DFT results

crystal, space group, system, functional, remark, result
Ti2W3, R-3m, +2% biaxial strain in the (0001) plane, DFT-r2SCAN, -, softest optical mode frequency at q = 0 (negative if unstable) 142.8 1/cm
La2YLuO6, P21/c, -, DFT-PBEsol, -, "softest optical mode frequency at q = 0 (negative if unstable) 69.74 1/cm; relative permittivity εr (electronic contribution, averaged over directions) 4.717; polarization-averaged long-wavelength refractive index 2.172"
InGaP2, Cmmm, at 6 GPa, N12, -, "softest optical mode frequency at q = 0 (negative if unstable) 37.55 1/cm; relative permittivity εr (electronic contribution, averaged over directions) 8.857; polarization-averaged long-wavelength refractive index 2.976"
silicon tetrafluoride, I-43m, at 4 GPa, r2SCAN+D3(BJ), -, softest optical mode frequency at q = 0 (negative if unstable) 191.1 1/cm
Mn2FePb, P4/mmm, -, MACE-MPA-0 (machine-learned potential), doubtful: it relaxed to a cell whose proportions differ from the given one's by over 8%, softest optical mode frequency at q = 0 (negative if unstable) 79.32 1/cm
Ba3Zn2As4, C2/m, -, DFT-PBEsol, -, softest optical mode frequency at q = 0 (negative if unstable) 61.25 1/cm
PtBiTe, Pmn21, +1.6% uniaxial strain along [001], DFT-r2SCAN, -, softest optical mode frequency at q = 0 (negative if unstable) 54.25 1/cm
Co2Pd3Ni, P3m1, -, DFT-PBEsol, -, softest optical mode frequency at q = 0 (negative if unstable) 51.14 1/cm
cesium tantalate, Cmmm, -, SevenNet-0+D3(BJ) (machine-learned potential), -, softest optical mode frequency at q = 0 (negative if unstable) -157.9 1/cm
WVSiN, Pmm2, -, PET-MAD-S 1.6 (machine-learned potential), -, softest optical mode frequency at q = 0 (negative if unstable) 196.7 1/cm
NbTa2VC2, Pm, -, PET-OMAD-S (machine-learned potential), -, softest optical mode frequency at q = 0 (negative if unstable) 129.8 1/cm
ordered Ga0.875Al0.125S, P3m1, "+1% uniaxial strain along [11-20], other dimensions held", PET-MAD-S 1.6+D3(BJ) (machine-learned potential), -, softest optical mode frequency at q = 0 (negative if unstable) 14.64 1/cm
CdZn3Te4, R3m, -, DFT-PBEsol, -, softest optical mode frequency at q = 0 (negative if unstable) 27.84 1/cm
ScAl2CNO, R-3m, -, MACE-MPA-0 (machine-learned potential), -, softest optical mode frequency at q = 0 (negative if unstable) 106.1 1/cm
AgSb3O6, P2/m, -, MACE-MPA-0 (machine-learned potential), -, softest optical mode frequency at q = 0 (negative if unstable) -189.1 1/cm
Nb2CrMn, Fm-3m, -2% uniaxial strain along [001], DFT-HSE06, -, softest optical mode frequency at q = 0 (negative if unstable) 236.4 1/cm
CdI2-type germanium diiodide, P-3m1, +0.75% biaxial strain in the (0001) plane, DFT (LDA), -, softest optical mode frequency at q = 0 (negative if unstable) 84.50 1/cm
Sn2S2SeTe, P3m1, -, rVV10, -, softest optical mode frequency at q = 0 (negative if unstable) 23.84 1/cm
fluorine, R-3m, at 4 GPa, HSE06+D3, -, softest optical mode frequency at q = 0 (negative if unstable) 27.33 1/cm
NiZrF6, R-3, -, SevenNet-l3i5 (machine-learned potential), doubtful, softest optical mode frequency at q = 0 (negative if unstable) -49.45 1/cm
Ba2LaAu, P4/mmm, -, DFT-HSE06, -, softest optical mode frequency at q = 0 (negative if unstable) 40.94 1/cm
MgCd3SeTe3, P3m1, +0.75% uniaxial strain along [11-20], PET-MAD-S 1.6 (machine-learned potential), -, softest optical mode frequency at q = 0 (negative if unstable) 21.21 1/cm
HgCd4SSe4, Imm2, -, DFT-r2SCAN, -, softest optical mode frequency at q = 0 (negative if unstable) 23.43 1/cm; mean κ_lat (T = 300 K) 1.668 W m⁻¹ K⁻¹; average lattice thermal conductivity of the isotopically pure crystal at room temperature 1.683 W m⁻¹ K⁻¹
Al7P2As2Sb3, R3m, -, DFT-r2SCAN, -, softest optical mode frequency at q = 0 (negative if unstable) 36.60 1/cm